Simulation summary

Task: estimate the r2SCAN+U+rVV10 result for Ni2IBr3 (space group P-3m1).
Answer: unit cell volume 305.3 Å³ and number of formula units Z 2

Q: What does RPBE give for orthorhombic NiLuSi3 (space group #65)?
A: The unit cell volume (Z = 4) is 324.6 Å³.

Q: What does r²SCAN give for orthorhombic NiNdGe3 (space group #65)?
A: The unit cell volume is 373.6 Å³, the number of atoms in the cell is 20 and the volume per atom is 18.68 Å³.

Q: What does r²SCAN give for ScZr2AlN (space group P4/mmm)?
A: The unit cell volume is 86.90 Å³ and the number of atoms in the cell is 5.

Q: What does optB88-vdW give for rhombohedral Bi2TeCl (space group #166)?
A: The unit cell volume (hexagonal axes, Z = 6) is 829.9 Å³.

Q: What does r2SCAN+U give for monoclinic AlCoCu4Li2Cs4F24 (space group #10)?
A: The unit cell volume is 517.3 Å³ and the number of formula units Z is 1.

Q: What does r²SCAN give for Cu2CdTiS2Se2 (space group Fmm2)?
A: The unit cell volume is 691.4 Å³ and the number of atoms in the cell is 32.

Q: What does r²SCAN give for monoclinic PtCuBi2O6 (space group #14)?
A: The unit cell volume is 261.6 Å³ and the number of atoms in the cell is 20.